Simulation summary

When Tl2SnSe3 in P-1 is calculated with PET-OMAD-S (machine-learned potential), the cell volume (12 atoms) is 350.6 Å³ and the volume per atom is 29.22 Å³.
We ran GGA-PBEsol on ZrIn2MgN4 in No. 25 and found that its unit cell volume is 112.1 Å³, its number of formula units Z is 1 and its volume per atom is 14.01 Å³.
We ran r²SCAN on Te in No. 152 and found that its volume of the conventional unit cell (3 atoms) is 108.6 Å³.
When La2Co2Pb in R-3m is calculated with r2SCAN+rVV10, the cell volume V (hexagonal axes, 15 atoms) is 434.6 Å³.
When AlGdO3 perovskite is calculated with r²SCAN, the unit cell volume (Z = 4) is 207.0 Å³ and the volume per atom is 10.35 Å³.
When hcp Nb in P63/mmc is calculated with GGA-PBE, the volume of the unit cell (2 atoms) is 37.74 Å³.
When K2BeS2O8 in No. 143 is calculated with HSE, the unit cell volume is 202.2 Å³ and the number of atoms in the cell is 13.
We ran GGA-PBEsol on Ag2GeTe3 in Cmc21 and found that its conventional cell volume (24 atoms) is 727.2 Å³ and its volume per atom is 30.30 Å³.
When TaScSrBaO6 in No. 8 is calculated with GGA-PBEsol, the unit-cell volume is 267.3 Å³, the number of atoms in the cell is 20 and the volume per atom is 13.36 Å³.
When Ru2MoZr3Si3 in No. 38 is calculated with HSE, the unit-cell volume (Z = 2) is 285.5 Å³.
When Zr2Si in No. 140 is calculated with LDA, the unit cell volume (Z = 4) is 220.9 Å³.
We ran GGA-PBE on AlCuNiNb in No. 99 and found that its cell volume (4 atoms) is 54.67 Å³.
We ran PET-MAD-S 1.6 (machine-learned potential) on IrLaPoO6 in No. 149 and found that its volume of the unit cell is 133.4 Å³ and its number of atoms in the cell is 9.
When La4AsN3 in No. 221 is calculated with r²SCAN, the unit-cell volume is 174.1 Å³ and the number of formula units Z is 1.
When wolframite-type TaGaO4 is calculated with GGA-PBEsol, the unit cell volume (Z = 2) is 127.3 Å³.
We ran LDA on GaB3As3Bi in P3m1 and found that its cell volume is 135.4 Å³, its number of atoms in the cell is 8 and its volume per atom is 16.93 Å³.
When Ga2Fe4VTa in No. 139 is calculated with GGA-PBEsol, the cell volume V is 191.0 Å³ and the number of atoms in the cell is 16.
We ran r²SCAN on Ga3Sr8 in No. 2 and found that its conventional cell volume is 832.0 Å³, its number of atoms in the cell is 22 and its volume per atom is 37.82 Å³.
When A15 Nb3Ge in Pm-3n is calculated with HSE, the unit cell volume is 135.0 Å³, the number of atoms in the cell is 8 and the volume per atom is 16.87 Å³.
When CdY2Ge2 in No. 127 is calculated with r²SCAN, the unit-cell volume is 223.7 Å³, the number of atoms in the cell is 10 and the volume per atom is 22.37 Å³.
We ran PET-OMat-S (machine-learned potential) on Heusler GaFeCo2 and found that its volume of the unit cell is 187.2 Å³, its number of atoms in the cell is 16 and its volume per atom is 11.70 Å³.
When Nb6Zn2Mg3In in I4mm is calculated with PET-OMat-S (machine-learned potential), the volume of the unit cell is 437.0 Å³ and the number of formula units Z is 2.
When Ni3PtSi4 in No. 6 is calculated with GGA-PBEsol, the cell volume V (16 atoms) is 202.0 Å³ and the volume per atom is 12.62 Å³.
When BiLa2O2 in No. 69 is calculated with GGA-PBEsol, the cell volume (Z = 4) is 456.1 Å³ and the volume per atom is 22.80 Å³.